Simulation summary

Task: estimate the HSE06 result for HfZr3Ni2 in P4mm.
Answer: lowest optical-branch frequency at the BZ center (negative for an imaginary mode) 50.04 cm⁻¹

Q: What does LDA give for 3R-CuGaO2 (-0.8% uniaxial strain along [0001])?
A: The lowest optical-branch frequency at the BZ center (negative for an imaginary mode) is 134.9 cm⁻¹, the mean clamped-ion dielectric constant is 5.952, the n_avg (long-wavelength limit, mean over directions) is 2.440 and the linear birefringence (e-ray index minus o-ray index) is -0.316.

Q: What does r²SCAN give for rock-salt InP in Fm-3m (+1% biaxial strain in the (110) plane, other dimensions held)?
A: The lowest optical-branch frequency at the BZ center (negative for an imaginary mode) is 136.4 cm⁻¹.

Task: estimate the GGA-PBEsol result for CuCdAlS3 in Cm (-2% biaxial strain in the (001) plane).
Answer: lowest optical-branch frequency at the BZ center (negative for an imaginary mode) 55.96 cm⁻¹

Q: What does r²SCAN give for BaZrN2 in R-3m?
A: The lowest optical-branch frequency at the BZ center (negative for an imaginary mode) is -97.62 cm⁻¹.

Task: estimate the GGA-PBEsol result for Co2NiGe2 in R3m (at 12 GPa).
Answer: lowest optical-branch frequency at the BZ center (negative for an imaginary mode) 155.1 cm⁻¹

Q: What does SevenNet-l3i5 (machine-learned potential) give for CsIrO2 in R-3m?
A: The lowest optical-branch frequency at the BZ center (negative for an imaginary mode) is 59.76 cm⁻¹.

Task: estimate the r²SCAN result for Ga4PAsSb2 in P-4m2.
Answer: lowest optical-branch frequency at the BZ center (negative for an imaginary mode) 54.90 cm⁻¹

Q: What does HSE06 give for Ag2CuSn in P4/mmm?
A: The lowest optical-branch frequency at the BZ center (negative for an imaginary mode) is 62.27 cm⁻¹.

Q: What does PET-OMAD-S+D3(BJ) (machine-learned potential) give for CaGa2S2Te2 in C2?
A: The lowest optical-branch frequency at the BZ center (negative for an imaginary mode) is 46.58 cm⁻¹.

Q: What does GGA-PBEsol give for Ca2PdAu3Al2 in P3m1?
A: The lowest optical-branch frequency at the BZ center (negative for an imaginary mode) is 56.02 cm⁻¹.

Task: estimate the MACE-MPA-0 (machine-learned potential) result for ScSbO4 in P21/c.
Answer: lowest optical-branch frequency at the BZ center (negative for an imaginary mode) 120.4 cm⁻¹